Task: estimate the PBEsol+DMFT result for Ta2Ga5Co in C222.
Answer: electronic heat capacity coefficient γ 24.664 mJ/(mol K²)

Q: What does PBEsol+DMFT give for HfTiSi in P4/nmm?
A: The electronic heat capacity coefficient γ is 7.272 mJ/(mol K²).

Q: What does PBEsol+DMFT give for Co4Cu5Ni in P2/m?
A: The electronic heat capacity coefficient γ is 161.0 mJ/(mol K²).

Q: What does PBEsol+DMFT give for ZrIrPdAl in F-43m?
A: The electronic heat capacity coefficient γ is 4.636 mJ/(mol K²).

Q: What does PBEsol+DMFT give for Ni5Al3 in Cmmm (+1% biaxial strain parallel to (100))?
A: The electronic heat capacity coefficient γ is 13.656 mJ/(mol K²).

Task: estimate the PBEsol+DMFT result for Hf6VSb2 in P-62m.
Answer: electronic heat capacity coefficient γ 19.116 mJ/(mol K²)

Q: What does PBEsol+DMFT give for Y2Co4SiGeAs2 in Amm2?
A: The electronic heat capacity coefficient γ is 47.91 mJ/(mol K²).

Task: estimate the PBEsol+DMFT result for AuPd3 in I4/mmm.
Answer: electronic heat capacity coefficient γ 17.100 mJ/(mol K²)

Q: What does PBEsol+DMFT give for Nb3TeS5 in P31m (cell parameters taken from Zr3TeS5)?
A: The electronic heat capacity coefficient γ is 27.819 mJ/(mol K²).

Task: estimate the PBEsol+DMFT result for CaMgNb2B8 in Immm.
Answer: electronic heat capacity coefficient γ 7.36 mJ/(mol K²)

Task: estimate the PBEsol+DMFT result for VRh in Pm-3m.
Answer: electronic heat capacity coefficient γ 26.08 mJ/(mol K²)

Q: What does PBEsol+DMFT give for V2CrS4Se2 in P3m1 (+2.25% biaxial strain parallel to (0001), zero out-of-plane strain)?
A: The electronic heat capacity coefficient γ is 29.268 mJ/(mol K²).